Formula	Symmetry	Case	experiment	Functional	Remark	Result
beta-MnO₂	-	double counting: following, bands: pbesol, kelvin: 600	MnO2 (pyrolusite, P42/mnm): band gap = 0.25 eV	PBEsol+DMFT at 600 K, paramagnetic	-	PM-phase electronic gap within DMFT 1.5 eV; max. long-lived local moment mz (DMFT, PM phase) 2.92 μ_B; largest equal-time local moment along one axis in DMFT 3.12 μ_B
Hf₄Al	I4/m, tetragonal	-	-	HISS	-	lowest optical-branch frequency at the BZ center (negative for an imaginary mode) 66.46 cm⁻¹
Mn₅Ir	Amm2, orthorhombic	-	-	r2SCAN	-	d(log moment)/d(log volume) 0.71; bulk modulus B 110 GPa
VAl2	Cmmm	-	-	PBEsol	-	lowest optical-branch frequency at the BZ center (negative for an imaginary mode) 194.2 cm⁻¹; electron-phonon interaction constant lambda 0.349; electron mean free path at 300 K 4.398 nm
PbAl₂S₄	Cccm, orthorhombic	at a temperature of 300 K	-	r2SCAN	-	phonon frequency at 50% of cumulative κ_lat (grain size 100 nm) 180 cm⁻¹; phonon frequency at 90% of cumulative κ_lat (grain size 100 nm) 322 cm⁻¹
anatase TiO₂	I4₁/amd, tetragonal	Sr replacing Ti (Sr_Ti)	-	DD-RSH-CAM	further charges may be stable	(0/-) level relative to the valence band maximum 2.07 eV; (0/-) level's depth below the conduction band minimum 2.57 eV; (-/2-) level relative to the valence band maximum 2.18 eV; (-/2-) level's depth below the conduction band minimum 2.46 eV
a-Nb₀.₃₅La₀.₃₄Zr₀.₃₁O₂	-	-	-	r²SCAN+rVV10	a learned potential made the glass	average Born effective charge of La 4.40 e; average Born effective charge of Nb 5.69 e; average Born effective charge of O -2.53 e; average Born effective charge of Zr 5.11 e
Fe2PdAl2B2	Cmmm	-0.8% biaxial strain in the (001) plane	-	PBEsol+DMFT	-	maximum long-time d-shell magnetic moment in the paramagnetic phase 0.677 μ_B; largest equal-time local magnetic moment of any d shell 1.768 μ_B; effective mass enhancement 2.103
CaCoC₂	Cc, monoclinic	-	-	HSE06	-	computed VBM–CBM gap 0.57 eV
TaRuRhPd	Pmmm, orthorhombic	-	-	r2SCAN	-	ΔHf -0.42 eV per atom
SrLaPd2P2	P-3m1	-	-	r2SCAN	-	magnitude of the La quadrupole coupling constant 11.8 MHz; highest ν_NQR(La) 2.53 MHz; P-site Vzz -4.11 ×10²¹ V/m²; asymmetry parameter of the electric field gradient at P 0.00
Pd8SiSb2	C2/m	-	-	r2SCAN	-	density of states at the Fermi level 0.29 per eV per atom
fcc Ag(111) on tetragonal Ba₂PbO₄(110), lattice match 3	-	-	-	r²SCAN+rVV10	-	shortest interfacial contact distance 2.22 Å; interfacial dipole 0.184 eV
Hf₃GeO₈	P2, monoclinic	-	-	PBEsol	-	ΔHf -3.15 eV per atom
GaAl4Sb5	Imm2	-	-	r²SCAN+rVV10	-	Debye sound velocity 2.98 km/s; highest acoustic velocity v_max over all propagation directions 5.01 km/s; minimum sound velocity over all directions 2.25 km/s; polycrystalline acoustic impedance 21.3 MRayl; κ_min (Cahill, 300 K) 0.56 W/mK
CaCrAl₁₁	C2/m, monoclinic	-	-	r2SCAN	-	Ca-site Vzz -1.23 ×10²¹ V/m²; asymmetry parameter of the electric field gradient at Ca 0.38; magnitude of the Ca quadrupole coupling constant 1.21 MHz; highest ν_NQR(Ca) 0.255 MHz; Cr-site Vzz 1.27 ×10²¹ V/m²; asymmetry parameter of the electric field gradient at Cr 0.37
SmPdGa	Pnma, orthorhombic	-	-	r2SCAN	-	Sm-5d N(EF) per eV per Sm atom 0.66; Pd-4d N(EF) per eV per Pd atom 0.17; Ga-4s N(EF) per eV per Ga atom 0.041; Ga-4p N(EF) per eV per Ga atom 0.66
CsAg₂BiS₃	P2₁/c, monoclinic	-	-	r²SCAN+rVV10	-	K/μ 3.36; longitudinal speed of sound 2.78 km/s; transverse sound velocity 1.28 km/s; Debye velocity 1.45 km/s; Debye temperature θD 145 K; minimum lattice thermal conductivity κ_min 0.34 W/mK
Ba₂GdNbO₆ double perovskite	I4/m, tetragonal	-	-	r2SCAN	-	electron effective mass in the ab plane 0.99 m_e; effective electron mass in the c direction 0.49 m_e
SrMgNiF₆	P3̄1c, trigonal	-	-	r²SCAN+U	-	rms atomic displacement of strontium per Cartesian direction at 0 K 0.042 Å; rms atomic displacement of magnesium per Cartesian direction at 0 K 0.052 Å; rms atomic displacement of nickel per Cartesian direction at 0 K 0.042 Å; rms atomic displacement of fluorine per Cartesian direction at 0 K 0.065 Å
C₆H₁₄CuN₂O₆	P2₁, monoclinic	-	-	r²SCAN+rVV10	-	hull distance 139 meV/atom; cohesive energy of the solid 4.37 eV per atom; mass per unit volume 1.93 g cm⁻³
Fe2Sn	P-3m1	-	-	HSE06	-	N(E) within ~0.2 eV of EF 0.263 states/eV per atom; degree of spin polarisation around EF -30.96 %; polycrystalline shear modulus in the Voigt-Reuss-Hill approximation 37.04 GPa; polycrystalline Young's modulus (Hill) 98.86 GPa; elastic stiffness constant C11 198.3 GPa; elastic stiffness constant C12 66.26 GPa
cubic CsPbCl₃	-	free carriers (electrons)	-	HSE06 with spin–orbit coupling	-	S (300 K, doping 1e+18 cm⁻³) -284 μV K⁻¹; S (300 K, doping 1e+19 cm⁻³) -116 μV K⁻¹; S (300 K, doping 1e+20 cm⁻³) -35 μV K⁻¹
Ge5Si11	P1	Ga on Ge's site, site 1a at 0.49 0.43 0.69	-	r²SCAN with HSE06 band edges	-	(0/-) level relative to the valence band maximum 0.03 eV; (0/-) level's depth below the conduction band minimum 1.05 eV
KBa₃Sn₂TaO₁₀	P4/nmm, tetragonal	-	-	r2SCAN	-	magnetic moment per atom 0.00 μB per atom
spinel AgIn₅S₈	-	-	-	r2SCAN	-	rms atomic displacement of silver per Cartesian direction at 298 K 0.138 Å; rms atomic displacement of indium per Cartesian direction at 298 K 0.112 Å; rms atomic displacement of sulfur per Cartesian direction at 298 K 0.103 Å
Gd₂Zr₂O₇	C2/m, monoclinic	at a temperature of 300 K	-	r2SCAN	-	phonon frequency at 50% of cumulative κ_lat (grain size 100 nm) 57 cm⁻¹; phonon frequency at 90% of cumulative κ_lat (grain size 100 nm) 306 cm⁻¹
TaMo2O6	P42/mnm	-	-	HSE06	-	computed VBM–CBM gap 1.05 eV
Sr₂CuSbS₅	Cmc2₁, orthorhombic	-	-	r2SCAN	-	average partial charge on strontium by Bader partitioning 1.55 e; average partial charge on copper by Bader partitioning 0.54 e; average partial charge on antimony by Bader partitioning 1.51 e; average partial charge on sulfur by Bader partitioning -1.03 e
Na4La2Br9	P-3c1	-	-	r²SCAN+rVV10	-	La-site Vzz -2.43 ×10²¹ V/m²; asymmetry parameter of the electric field gradient at La 0.00; magnitude of the La quadrupole coupling constant 12.1 MHz; highest ν_NQR(La) 2.59 MHz
HfSiP	P4/nmm, tetragonal	-	-	r2SCAN	-	Hf-site Vzz 6.16 ×10²¹ V/m²; asymmetry parameter of the electric field gradient at Hf 0.00; magnitude of the Hf quadrupole coupling constant 502 MHz; highest ν_NQR(Hf) 108 MHz; Si-site Vzz -4.69 ×10²¹ V/m²; asymmetry parameter of the electric field gradient at Si 0.00
Mn5Sn(PO4)6	P1	-	-	r²SCAN+U	-	⟨V_Bader⟩(Mn) 9.0 Å^3; ⟨V_Bader⟩(Sn) 9.6 Å^3; ⟨V_Bader⟩(P) 2.8 Å^3; ⟨V_Bader⟩(O) 15.3 Å^3